Calculated properties

Formula  Symmetry  Theory  Static dielectric constant
YCN2F  Cmcm  PBEsol  12